First-principles data

| compound | space group | system | functional | remark | result | measured |
|---|---|---|---|---|---|---|
| BaLu2Hf4S12 | P-3, trigonal | - | r2SCAN+rVV10 | - | ΔEf -2.0 eV per atom | - |
| PdAg2S | Cmcm | electrons | HSE06 + spin-orbit coupling | - | Seebeck coefficient at 600 K and a carrier concentration of 1e+18 cm⁻³ 2 μV/K; Seebeck coefficient at 600 K and a carrier concentration of 1e+19 cm⁻³ 2 μV/K; Seebeck coefficient at 600 K and a carrier concentration of 1e+20 cm⁻³ 1 μV/K; Seebeck coefficient at 600 K and a carrier concentration of 1e+21 cm⁻³ -20 μV/K | - |
| CrCoP | Pnma, orthorhombic | - | r²SCAN | - | Young modulus 280 GPa | - |
| La10Si8O3 | P6/mmm, hexagonal | - | r²SCAN | - | electronic DOS at the Fermi energy 0.50 per eV per atom | - |
| Ca2AlTaO6 | P4mm | - | r²SCAN | - | dNN(Al–O) 1.88 Å; dNN(Ta–O) 1.94 Å; dNN(Ca–O) 2.68 Å | - |
| Ti4MnPd | P4/mmm, tetragonal | - | r²SCAN | - | mean atomic volume 16 A^3/atom | - |
| GaSe | P-6m2 | - | r2SCAN+rVV10 | - | calculated band gap Eg with spin–orbit coupling (SOC) 1.37 eV | band gap 1.97 eV (ε, single crystal, 300 K, indirect, extrapolated to zero pressure from high-pressure data, optical absorption) |
| CoAl2O4(100)/Ge(100) heterojunction | - | - | r2SCAN+rVV10 with HSE06 band edges | - | valence band discontinuity ΔEv (positive if higher in CoAl2O4) -2.11 eV; conduction band discontinuity ΔEc (positive if higher in CoAl2O4) 2.31 eV | - |
| Rb2SrCaAsP | Pm | +3% uniaxial strain along [100] | r²SCAN | doubtful | hole effective mass (harmonic mean over directions) 1.231 m_e | - |
| SrMg2Sb2 | P-3m1 | Pr on Sr's site, in the growth that favours it most | r2SCAN+rVV10 with HSE06 band edges | - | defect formation energy ΔHD,q (q = +1, EF = EV) -0.94 eV; defect formation energy ΔHD,q (q = 0, EF = EV) 0.37 eV | - |
| NaNbS2 | P6_3/mmc, hexagonal | - | HSE06 | - | calculated smallest direct gap 1.77 eV; bandgap calculated with spin–orbit coupling (SOC) 1.12 eV | - |
| Na10SrSn12 | I-43m, cubic | - | r²SCAN | - | total (electronic + ionic) dielectric constant 17 | - |
| Ta2W3Si10 | I4/mmm, tetragonal | - | r²SCAN | - | mean atomic volume 14 A^3/atom | - |
| SrCaPd2Ga4Si2 | C2, monoclinic | - | MS-PBEl | - | ΔEf -0.5 eV per atom | - |
| Pr2TiO5 | Pnma, orthorhombic | - | r²SCAN | 4f levels left out | ΔE_hull 0.0 meV atom⁻¹; density ρ 5.60 g/cm3 | - |
| Mg3Ta3Au4 | P4/mmm, tetragonal | - | r²SCAN | - | density ρ 13.14 g/cm3; ΔE vs. competing phases 42 meV atom⁻¹; E_coh 4.64 eV per atom; electronic DOS g(EF) 0.40 per eV per atom | - |